We ran HSEsol on Cs2WO4 in Pnma, No. 62 and found that its cell volume (Z = 4) is 642.0 Å³ and its volume per atom is 22.93 Å³.
We ran r²SCAN+rVV10 on In4SiS4 in Cc, No. 9 and found that its cell volume V is 913.7 Å³ and its number of formula units Z is 4.
We ran SevenNet-l3i5 (machine-learned potential) on cubic PbZrO3 and found that its volume of the conventional unit cell is 74.61 Å³ and its number of atoms in the cell is 5.
We ran SevenNet-l3i5 (machine-learned potential) on Li2NbSbO6 in R3, No. 146 and found that its cell volume (hexagonal axes, 30 atoms) is 353.0 Å³.
We ran DFT-r2SCAN on MgCu2Ga in Fm-3m and found that its volume of the unit cell (16 atoms) is 219.6 Å³ and its volume per atom is 13.72 Å³.
We ran DFT-PBEsol on RhSn4 in I41/acd, No. 142 and found that its unit cell volume is 911.1 Å³ and its number of formula units Z is 8.
We ran PET-OMat-S (machine-learned potential) on FeCoPt3Ni3 in Pmm2, No. 25 and found that its volume of the conventional unit cell is 103.4 Å³ and its number of formula units Z is 1.
When Ti2W2CrMoCo10 in Imm2, No. 44 is calculated with SevenNet-l3i5 (machine-learned potential), the volume of the unit cell (32 atoms) is 384.8 Å³ and the volume per atom is 12.03 Å³.